Computed values

Formula  Symmetry  System  Method  Remark  Result
cesium europium bromide Cs2EuBr4  I4/mmm  -  r2SCAN+rVV10  -  ΔEf -2.15 eV/atom
HfNiAl intermetallic  P-62m  -  r2SCAN meta-GGA  -  mass density 9.48 g/cm³; decomposition energy (negative if stable) -76 meV per atom; cohesion energy 5.54 eV/atom; DOS at EF 0.30 per eV per atom
holmium hafnium nitride HoHfN2  P4/mmm  (110) face  RPBE  -  DFT-RPBE adsorption energy E_ads of N 0.65 eV
calcium holmium bismuth oxide Ca2HoBiO6  R3  -  r2SCAN meta-GGA  -  mass density 6.45 g/cm³
vacancy-ordered double perovskite Rb2SnCl6  Fm-3m  at 2 GPa  DFT (PBEsol)  -  lowest zone-center optical phonon frequency (negative if imaginary) 39.58 cm^-1
cesium barium fluoride Cs2BaF4  I-42d  -  r2SCAN, of the electrons alone, at long wavelengths  -  optical index n 1.567; optical anisotropy Δn 0.017
CaBe2P2  P-3m1  -  HSE06 hybrid DFT  -  ΔEf -0.83 eV/atom
Sr2ScAsS2  I4/mmm  -  HSE06 hybrid DFT  -  computed Eg^dir 0.81 eV; mass density 3.99 g/cm³
SrMgCd2 intermetallic  Cmcm  -  DFT (PBE)  -  mass density 4.96 g/cm³; decomposition energy (negative if stable) 41 meV per atom; cohesion energy 1.37 eV/atom; DOS at EF 0.57 per eV per atom
TaRuNiAl intermetallic  P4mm  -  MACE-MPA-0 (machine-learned potential)  doubtful: it relaxed to a cell whose proportions differ from the given one's by over 8%  lowest zone-center optical phonon frequency (negative if imaginary) 116.7 cm^-1
ordered K2.5Na2.5GaO4  Pmc2_1  -  r2SCAN meta-GGA  -  ΔEf -1.66 eV/atom
yttrium scandium gallium nitride YScGa4N6  Cm  -  AM05  -  computed largest spacing between adjacent energy levels near the Fermi level 2.615 eV; computed HOMO-LUMO energy gap ΔEHL 2.615 eV